Calculated properties

Mg4ZnS4Te in I-4; vdW-DF-cx; theoretical energy band gap 2.68 eV
P-4m2 HgCdTe2(001) [zincblende (100)] on Amm2 BaTiO3(100); r²SCAN+rVV10; separation work 0.391 J/m2; shortest interfacial contact distance 2.64 Å; dipole potential step across the interface 0.156 eV
VFe2Ni9 in Immm; DFT (r2SCAN) (remark: doubtful); ρ 8.804 g/cm3; average nearest-neighbor distance ⟨d_NN⟩ 2.471 Å; lattice parameter along the a axis 3.489 Å; b-axis lattice constant 7.066 Å; c-axis length 10.57 Å; mean separation ⟨d⟩ between vanadium and its 12 closest neighbors 2.480 Å
epsilon-TaN in P-62m, at 2 gigapascals; PET-MAD-S 1.6 (machine-learned potential); min. optical phonon freq. at Γ (imag. as negative) 163.6 cm-1
CaAl2O(BO3)2 in R32; DFT (r2SCAN); m_n* parallel to the (001) plane 0.58 m0; m_e*[001] 0.50 m0
LiSrScCl6 in P-31c; r²SCAN+rVV10; formation energy per atom -2.55 eV atom⁻¹
SrCuGaN in P4/nmm; PET-MAD-S 1.6 (machine-learned potential); min. optical phonon freq. at Γ (imag. as negative) 77.66 cm-1
Y3Ru2Sn in P4/mmm; DFT (r2SCAN); formation energy per atom -0.48 eV atom⁻¹
W3MoSe4S4 in P3m1, holes; HSE06 + SOC; Seebeck coefficient α for a doping density of 1e+18/cm³ at 900 K 468 μV K⁻¹; Seebeck coefficient α for a doping density of 1e+19/cm³ at 900 K 348 μV K⁻¹; Seebeck coefficient α for a doping density of 1e+20/cm³ at 900 K 177 μV K⁻¹; Seebeck coefficient α for a doping density of 1e+21/cm³ at 900 K 89 μV K⁻¹
ThFeSi3 in I4mm, double counting: fixed, bands: pbesol, kelvin: 600; PBEsol+DMFT at 600 K with a fixed double counting, paramagnetic; energy gap from paramagnetic DMFT 0.0 eV; DMFT quasiparticle mass enhancement m*/m_b 1.14; Sommerfeld parameter γ per f.u. in dynamical mean-field theory (DMFT) 5.8 mJ/(mol K²); long-time local moment from DMFT 0.13 μB; maximum DMFT instantaneous local moment √⟨m_z²⟩ 1.65 μB
RuIrSi2 in Cm; DFT (r2SCAN); total DOS at the Fermi energy calculated with SOC 0.31 per eV per atom; cohesive energy including spin-orbit coupling 6.03 eV atom⁻¹
Sc2TiCu in P4/mmm; DFT (r2SCAN); ρ × λ (worst axis) 17.8 ×10⁻¹⁶ Ω m²
GdYScSbO7 in Imma; DFT (r2SCAN); hole effective mass along [100] 0.60 m0; effective hole mass parallel to b 2.0 m0; effective hole mass along the crystallographic c axis 4.7 m0
SbOF3 in P-1, (001) surface, ending in F over F and SbF, from the bulk band edges; r²SCAN+rVV10; surface IP 10.21 eV
MgZn5S4Se2 in P3m1; DFT (r2SCAN); cell volume per atom 21.1 Å3/atom
ScGeSbO6 in P42nm, Ge on Sb's site, in the growth that favours it most; r²SCAN with HSE06 band edges (remark: further charges may be stable); defect formation energy at the valence band maximum (q = 0) 2.01 eV; defect formation energy at the valence band maximum (q = -1) 2.98 eV
Sr3LaP3 in P2_13; r²SCAN+rVV10 and r²SCAN; largest longitudinal component of the piezoelectric stress tensor in any direction 0.33 C m⁻²; piezoelectric coefficient d_33 maximized over crystal orientation 6.8 pC/N; maximum shear piezoelectric coefficient d 11.8 pC/N; hydrostatic d coefficient magnitude 0.0 pC/N; maximum g_33 over all directions 32.8 mV m/N; largest squared thickness coupling factor 0.6 %
BaSrS2 in P4/nmm, T = 600 K; r²SCAN+rVV10; lattice thermal conductivity (κ_l) along [100] 2.8 W m⁻¹ K⁻¹; LTC along the b-axis 2.8 W m⁻¹ K⁻¹; phonon thermal conductivity parallel to c 2.0 W m⁻¹ K⁻¹
CeNF in P4/nmm, T = 600 K; DFT (r2SCAN); lattice thermal conductivity κ_L 4.2 W m⁻¹ K⁻¹; isotopically pure lattice thermal conductivity 4.2 W m⁻¹ K⁻¹; κ_lat (grain size 100 nm) 3.7 W m⁻¹ K⁻¹; phonon thermal diffusivity D_ph 1.6 mm²/s; C_V 2.70 MJ/(m³ K); heat-capacity-weighted anharmonic phonon linewidth as a percentage of frequency 5.1
SrTeO3·H2O in P21/c; r²SCAN+rVV10; elastic modulus c46 -5.1 GPa
Dy2O2Se in P-3m1; DFT (r2SCAN); rigidity modulus 70 GPa; Young's modulus E 176 GPa
La2Pd2SiGe3 in Amm2; r²SCAN+SOC (remark: doubtful: it includes the strain energy of another functional's geometry); formation energy per atom -0.88 eV atom⁻¹
La3Ga5SiO14 in P3; DFT (r2SCAN); formation energy per atom -2.81 eV atom⁻¹
Ti6IrZn in Pm-3, (321) surface; DFT (r2SCAN); WF 3.59 eV
La3Ag3In in C2/m; DFT (r2SCAN); ρ × λ (worst axis) 35.2 ×10⁻¹⁶ Ω m²; spin polarisation of the current -6 %
Sc2HfCuAu2Zn3 in Amm2; DFT (r2SCAN); theoretical fundamental gap including spin–orbit effects 0.00 eV
Sr3CuFe2O8 in Pmm2, T = 300 K; r²SCAN+U; 50% quantile of the κ_L-weighted phonon frequency distribution 182 cm-1; 90% quantile of the κ_L-weighted phonon frequency distribution 417 cm-1
Ba2PdCu in Amm2; AM05; formation energy per atom -0.22 eV atom⁻¹
Ta2Ni9Au in P4/mmm; DFT (r2SCAN); average QTAIM charge of Ta 1.36 e; average QTAIM charge of Ni -0.24 e; average QTAIM charge of Au -0.56 e
Sc2Se3 in C2/m, arsenic substitutional on selenium, 8j site at (0.25, 0.34, 0.76); hybrid DFT (HSE06) (remark: further charges may be stable); triple donor level (3+/2+) above E_v 0.11 eV; triple donor level (3+/2+) below E_c 1.29 eV; transition level (2+/0) above E_v 0.15 eV; transition level (2+/0) below E_c 1.25 eV; acceptor level (0/-) above E_v 0.43 eV; acceptor level (0/-) below E_c 0.97 eV
Sc3MgC4 in Immm; DFT (r2SCAN); mean Bader atomic volume of scandium 10.3 Å3; mean Bader atomic volume of magnesium 5.2 Å3; mean Bader atomic volume of carbon 14.5 Å3
Cu3FeS8 in R-3; DFT (r2SCAN); L* (CIELAB colour) 59; CIELAB a* (+ red, − green) 6; yellowness (b*) -4; CIE 1976 a,b chroma 7